Calculated properties

## MnAu2GeSe4 in I-42m
HSE results
remark: another spin order may be lower
net magnetic moment: 5.00 μB per formula unit

## Ti2ZnGeS6 in Imma
r²SCAN+rVV10 results
net magnetic moment: 0.00 μB per formula unit

## Li3Pd4Sb in I4/mmm
r²SCAN results
net magnetic moment: 0.00 μB per formula unit

## MoErN2 in R-3m
r²SCAN results
remark: not the ground state; doubtful: the cell isn't fully relaxed
net magnetic moment: 2.79 μB per formula unit

## Ge7F16 in Cc
r²SCAN results
net magnetic moment: 0.00 μB per formula unit

## IrRh3RuV in Amm2
r²SCAN results
net magnetic moment: 0.00 μB per formula unit

## ThMn12-type Fe12Y
r²SCAN results
net magnetic moment: 30.42 μB per formula unit

## MnLaF6 in P-1
HSE results
net magnetic moment: 0.00 μB per formula unit

## Ni4Pd3Co in I4/mmm
SOGGA results
net magnetic moment: 5.71 μB per formula unit

## BaSeO4 in I4_1/a
r²SCAN results
net magnetic moment: 0.00 μB per formula unit

## Zn2BaO3 in Immm
r²SCANh results
net magnetic moment: 0.00 μB per formula unit

## V2Sr2OF10 in Cmce
r²SCAN+U results
net magnetic moment: 2.00 μB per formula unit